DFT results

Task: estimate the HSE06 result for rhombohedral NaIn$_2$BiI$_6$ in R3.
Answer: wavenumber of the lowest-lying optical phonon at the Brillouin zone centre (negative if imaginary) 28.15 cm^-1

Q: What does optB88-vdW give for N substituting for Ge (site 3 of 6) in Sn3Ge3Si in Cm (8.33% N)?
A: The N(E) within ~0.4 eV of E$_F$ is 0.198 states/eV per atom.

Q: What does r²SCAN + SOC give for monoclinic ZnP$_2$ (remark: The undoped crystal's own electrons and holes change the coefficient by 10 μV/K or more up to 10¹⁸ per cm³ at 900 K, and the second set's often at heavier doping and lower temperature too. Those values hang on the gap, and on giving electrons and holes the same relaxation time. r2SCAN usually makes a gap too narrow. HSE06 gives these bands a gap of 1.45 eV)?
A: The undoped Seebeck coefficient along the best-conducting direction at 600 K is -14 μV K⁻¹, the undoped Seebeck coefficient along the best-conducting direction at 900 K is -20 μV K⁻¹, the undoped Seebeck coefficient along the second-best conducting direction at 600 K is 358 μV K⁻¹, the undoped Seebeck coefficient along the second-best conducting direction at 900 K is 308 μV K⁻¹, the undoped Seebeck coefficient along the third-best conducting direction at 600 K is -335 μV K⁻¹ and the undoped Seebeck coefficient along the third-best conducting direction at 900 K is -79 μV K⁻¹.

Task: estimate the r²SCAN+rVV10 result for ZrMoSe4 in C2/m.
Answer: net magnetic moment μ 0.33 μB/atom

Q: What does r²SCAN+rVV10 give for monoclinic C$_4$H$_6$CuO$_6$ in P2$_1$/c?
A: The bulk modulus is 18 GPa.

Q: What does r²SCAN+U give for AgV(SO4)2 in R-3?
A: The elastic constant C$_{15}$ is 1.5 GPa.

Q: What does HSE06 give for the (H$_{\mathrm{i}}$–In$_{\mathrm{Sn}}$) defect complex in rutile SnO$_2$ in P4$_2$/mnm?
A: The E(+1/0) - E$_{VBM}$ is 0.25 eV and the E$_{CBM}$ - E(+1/0) is 2.59 eV.

Q: What does r2SCAN give for tetragonal RhPt$_9$Al$_2$ in P4/mmm?
A: The Rh local moment is 1.01 Bohr magnetons.

Q: What does r²SCAN+U give for olivine Mn$_2$GeO$_4$?
A: The avg. Bader charge (Mn) is 1.55 e, the avg. Bader charge (Ge) is 2.39 e and the avg. Bader charge (O) is -1.37 e.

Q: What does r²SCAN+rVV10 with HSE06 band edges give for a Ni$_{\mathrm{In}}$ center in rhombohedral CdInAsS in R3m?
A: The E(0/-1) - E$_{VBM}$ is 0.44 eV and the E$_{CBM}$ - E(0/-1) is 0.48 eV.

Task: estimate the r²SCAN+U result for trigonal BaLaPuO$_6$ in P-31c.
Answer: calculated bandgap 2.23 eV

Q: What does r2SCAN give for half-Heusler TiNiSn?
A: The heat of formation is -0.58 eV atom⁻¹.

Task: estimate the PBEsol on HSE06 bands + SOC result for CdMg2O3 in P-3m1.
Answer: isotropically averaged electron mobility μ$_e$ at 300 K 228.1 cm2/V·s, μ$_e$ in the basal plane at 300 K 210.6 cm2/V·s and electron mobility parallel to c at 300 K 262.9 cm2/V·s

Task: estimate the HSE06 result for As on Al's site in Sr3Al2As4 in C2/c (remark: further charges may be stable).
Answer: E(+2/+1) - E$_{VBM}$ 0.22 eV, E$_{CBM}$ - E(+2/+1) 1.55 eV, E(+1/0) - E$_{VBM}$ 0.40 eV, E$_{CBM}$ - E(+1/0) 1.38 eV, E(0/-2) - E$_{VBM}$ 1.33 eV and E$_{CBM}$ - E(0/-2) 0.45 eV

Task: estimate the PBEsol result for trigonal PbZn$_5$S$_6$ in P3m1.
Answer: volume per atom 21.1 A^3/atom

Task: estimate the r²SCAN+U shifted to the HSE06 gap result for monoclinic GaWMoO$_6$ in Pc.
Answer: calculated absorption edge offset above E$_g$ 0.10 eV, photon energy hν at the 10 per micron onset of direct absorption 2.48 eV, direct optical absorption coefficient α at λ = 589 nm 0.45 per μm and theoretical maximum power conversion efficiency of a 0.5 μm thick solar cell from direct absorption 24.6 %